Computed values

crystal & space group & functional & remark & total spin moment [μB per formula unit] \\
\hline
TbScAgGa3 & P3m1 & r²SCAN & 4f moments left out & 0.00 \\